Simulation summary

Crystal  Symmetry  Method  Result
Ti2LaNaO6  P4/mmm, no. 123  PBEsol  volume of the unit cell (Z = 1) 115.6 Å³
Ni5Ge  C2/m, no. 12  PBEsol  cell volume V (12 atoms) 129.0 Å³; volume per atom 10.75 Å³